Crystal  Space group  Case  Theory  Remark  Result
Al1 As1 S1 Zn1  No. 160  -  r2SCAN + spin-orbit coupling  -  undoped Seebeck coefficient with scattering by density of states (900 K) -935 μV/K
τ-MnAl  -  at a temperature of 600 K  DFT-r2SCAN  metallic, and in good metals electrons carry most of the heat; by PBEsol, their part is 52 W/(m K) at 300 K; the lattice part leaves out scattering by electrons, so may be too high  lattice thermal conductivity (a) 13 W/(m K); lattice thermal conductivity (b) 13 W/(m K); lattice thermal conductivity (c) 12 W/(m K)
C$_{12}$H$_{12}$N$_4$O$_7$  No. 4  -  r2SCAN+rVV10  -  formation energy -0.28 eV per atom
Mg1 Sn2 Te4  No. 12  -  r2SCAN+rVV10  -  energy above hull 49 meV/atom; cohesive energy 3.10 eV/atom; density 5.92 g/cm³; formation energy with spin-orbit coupling -0.412 eV/atom
Sr3P3N7  P2/c  -  DFT-r2SCAN  -  energy above hull 0.0 meV/atom; cohesive energy 4.95 eV/atom; density 4.29 g/cm³
ordered Rb$_{0.5}$K$_{0.5}$CuSe  No. 164  -  DFT-PBEsol  -  formation energy -0.65 eV per atom
F5 K2 Pd1 Rb1  No. 127  conduction electrons  HSE06 + spin-orbit coupling  The electrons are so heavy that they may hop rather than move in bands, which the calculation assumes  highest power factor over relaxation time (300 K) 4.2 ×10¹⁰ W/(m K² s); highest power factor over relaxation time (600 K) 2.5 ×10¹⁰ W/(m K² s); highest power factor over relaxation time (900 K) 1.7 ×10¹⁰ W/(m K² s)
Al2 O12 Si4  No. 2  -  r2SCAN+rVV10  -  density 2.77 g/cm³; energy above competing phases 82 meV/atom; cohesive energy 6.29 eV/atom
Cu1 Rb1 Te3 Th1  No. 63  -  r2SCAN+rVV10  -  electron density of states mass 0.86 m_e; effective density of conduction states at 300 K 2e+19 per cm³; distance to the next conduction band 0.16 eV; hole mass 0.75 m_e; hole density of states mass 1.2 m_e; effective density of valence states at 300 K 3.2e+19 per cm³
hexagonal CaAgAs (10$\bar{1}$0) deposited on rhombohedral Bi$_2$Te$_2$S (0001)  -  -  r2SCAN+rVV10  -  work of separation 0.70 J/m²; shortest distance across 3.17 Å
C1 Fe1 Y2 Zn1  No. 123  +2.4% [110] uniaxial strain  DFT-PBEsol  -  lowest optical phonon at the zone centre (negative if imaginary) 41.30 cm⁻¹
Cl6 Na3 Pr1  No. 146  -  r2SCAN+rVV10 shifted to the HSE06 gap  4f levels left out  onset of direct absorption at 1 per μm 6.48 eV; calculated onset above band gap 0.07 eV; onset of direct absorption at 10 per μm 6.59 eV; direct absorption at 589 nm 0.00 per μm; efficiency of an ideal solar cell 0.5 μm thick by direct absorption 0.0 %
B8 MgTe  -  -  MN12-L  -  electron effective mass 0.33 electron masses
CuAl3As2Se2  P-4m2  -  DFT-HSE06  -  calculated band gap 2.03 eV
Rb2CaGeBr6  Fm-3m  -  r2SCAN+rVV10  -  band centre from the valence band top (filled shells, Br 4p) -1.83 eV
amorphous Sb5S73Te22  -  -  r2SCAN+rVV10  a learned potential made the glass  static dielectric constant 14.5